Calculated properties

the barium palladium copper germanide Ba2PdCu3Ge4 [P-4m2] was studied in r2SCAN meta-GGA, where its avg. Bader vol. (Ba) equals 24.6 Å3, its avg. Bader vol. (Pd) equals 20.6 Å3, its avg. Bader vol. (Cu) equals 16.4 Å3 and its avg. Bader vol. (Ge) equals 21.3 Å3.
Ca3GeN3 [R-3] was studied in r2SCAN meta-GGA, where its avg. Bader vol. (Ca) equals 13.6 Å3, its avg. Bader vol. (Ge) equals 12.7 Å3 and its avg. Bader vol. (N) equals 19.8 Å3.
the cesium mercury tin chloride Cs2Hg2SnCl4 [I4/mmm] was studied in r2SCAN+rVV10, where its avg. Bader vol. (Cs) equals 36.3 Å3, its avg. Bader vol. (Hg) equals 31.8 Å3, its avg. Bader vol. (Sn) equals 20.8 Å3 and its avg. Bader vol. (Cl) equals 31.7 Å3.
Mg2Hg2SF6 [Fd-3m] was studied in r2SCAN meta-GGA, where its avg. Bader vol. (Mg) equals 4.6 Å3, its avg. Bader vol. (Hg) equals 19.1 Å3, its avg. Bader vol. (S) equals 19.2 Å3 and its avg. Bader vol. (F) equals 14.5 Å3.
Within r2SCAN+U, Fe2ScO2(BO3) [Pbam] is found to have an avg. Bader vol. (Fe) of 9.6 Å3, an avg. Bader vol. (Sc) of 8.2 Å3, an avg. Bader vol. (B) of 1.6 Å3 and an avg. Bader vol. (O) of 13.1 Å3.
Within r2SCAN meta-GGA, LiSbTeO6 [P-31c] is found to have an avg. Bader vol. (Li) of 3.8 Å3, an avg. Bader vol. (Sb) of 9.1 Å3, an avg. Bader vol. (Te) of 8.6 Å3 and an avg. Bader vol. (O) of 14.7 Å3.
the La-Zn-Al compound LaZn2Al3 [P6/mmm] was studied in r2SCAN meta-GGA, where its avg. Bader vol. (La) equals 23.4 Å3, its avg. Bader vol. (Zn) equals 20.6 Å3 and its avg. Bader vol. (Al) equals 16.5 Å3.
Within r2SCAN+rVV10, the potassium calcium uranium sulfide K3Ca2US6 [C2/m] is found to have an avg. Bader vol. (K) of 20.9 Å3, an avg. Bader vol. (Ca) of 13.5 Å3, an avg. Bader vol. (U) of 18.4 Å3 and an avg. Bader vol. (S) of 33.8 Å3.
Within r2SCAN meta-GGA, the Sc-Zn-Ga compound Sc2Zn2Ga [Cmmm] is found to have an avg. Bader vol. (Sc) of 12.2 Å3, an avg. Bader vol. (Zn) of 19.3 Å3 and an avg. Bader vol. (Ga) of 25.4 Å3.
Within r2SCAN+rVV10, the cesium lithium cerium selenide CsLiCeSe3 [P2_1/m] is found to have an avg. Bader vol. (Cs) of 38.8 Å3, an avg. Bader vol. (Li) of 3.6 Å3, an avg. Bader vol. (Ce) of 19.7 Å3 and an avg. Bader vol. (Se) of 40.5 Å3.
Within r2SCAN meta-GGA, the La-Ir-Zn compound La3Ir2Zn4 [C2/m] is found to have an avg. Bader vol. (La) of 22.1 Å3, an avg. Bader vol. (Ir) of 28.0 Å3 and an avg. Bader vol. (Zn) of 19.2 Å3.
Within r2SCAN meta-GGA, the Sr-Ca-Pd-Ga compound SrCaPd2Ga4 [Amm2] is found to have an avg. Bader vol. (Sr) of 18.7 Å3, an avg. Bader vol. (Ca) of 14.7 Å3, an avg. Bader vol. (Pd) of 22.9 Å3 and an avg. Bader vol. (Ga) of 21.3 Å3.
the Mn-Fe compound Mn13Fe2 [P-1] was studied in r2SCAN meta-GGA, where its avg. Bader vol. (Mn) equals 14.1 Å3 and its avg. Bader vol. (Fe) equals 14.5 Å3.
Within r2SCAN meta-GGA, the V-Fe-Ru compound VFeRu [P-3m1] is found to have an avg. Bader vol. (V) of 9.5 Å3, an avg. Bader vol. (Fe) of 11.7 Å3 and an avg. Bader vol. (Ru) of 17.6 Å3.
Within r2SCAN+rVV10, Ta3CSe3 [R-3] is found to have an avg. Bader vol. (Ta) of 14.0 Å3, an avg. Bader vol. (C) of 12.1 Å3 and an avg. Bader vol. (Se) of 24.9 Å3.
γ-TiAl was studied in r2SCAN meta-GGA, where its avg. Bader vol. (Ti) equals 12.9 Å3 and its avg. Bader vol. (Al) equals 19.2 Å3.